First-principles data

Compound	Space group	Functional	Result
Pr₂CrIr₅C₂	#127	PBE	conventional cell volume (20 atoms) 306.2 Å³
NaLiS	P213	r2SCANh	conventional cell volume 244.4 Å³; number of atoms in the cell 12; volume per atom 20.37 Å³
PtPdIn	#12	PBEsol	cell volume (Z = 4) 195.4 Å³
MnAuF₉	#147	r2SCAN+rVV10	cell volume V (Z = 2) 269.9 Å³